First-principles data

Formula	Space group	Theory	Remark	Total magnetic moment [μB per formula unit]
Tm3N2	R-3m, rhombohedral	r2SCAN+D4	4f moments left out; the magnetic order is undecided	0.16
CuBe3O4	I-42m, tetragonal	r2SCAN+U	-	0.00
LiHgNiF6	P-31c, trigonal	PBE+U	-	0.00
CeIr4Os3O12	P-1, triclinic	r2SCAN+U	the magnetic order is undecided	4.0
La2PbSi2	Cmmm	r2SCAN+rVV10	-	0.00
Cs2HgSn	Cmcm, orthorhombic	r2SCAN meta-GGA	-	0.00
Li3CoFeO5	C2/m, monoclinic	r2SCAN+U	-	0.00
CaMo2C3	P63/mmc	GGA-PBEsol	-	0.00
FeV3S6	P6322	r2SCAN meta-GGA	-	0.00
Y2In12Sn10PTe23	Imm2, orthorhombic	r2SCAN+rVV10	-	0.00
Mn2Co3Ga	Cmmm, orthorhombic	r2SCAN meta-GGA	-	0.00
Na2Y2Hg3	I4/mmm, tetragonal	r2SCAN+rVV10	-	0.00
La12MgGe5	Immm	r2SCAN meta-GGA	-	1.54
Y2FeRhAl4	Amm2, orthorhombic	r2SCAN meta-GGA	-	0.00
Cd2V2O7	I41md	r2SCAN+U	-	0.00
AlB2-type TaB2	P6/mmm, hexagonal	GGA-PBE	-	0.00
CrRh	Pm-3m, cubic	WC	another spin order may be lower	3.05
La4NiMn3O12	R-3, rhombohedral	r2SCAN+U	-	13.0
Mg3Pt2Be3	R-3m	r2SCAN meta-GGA	-	0.00
Sc2Ni5B4	Pbam	GGA-PBE	-	0.00
Ti2FeCoSb2	R3m	GGA-PBEsol	-	0.88
LaCoNiP2	I-4m2, tetragonal	HSE12	doubtful: it relaxed to a cell whose proportions differ from the given one's by over 8%	2.25
BeMo2O4	Fd-3m, cubic	r2SCAN+U	-	6.00
NaLiIn2Se2S2	P-3m1, trigonal	r2SCAN+rVV10	-	0.00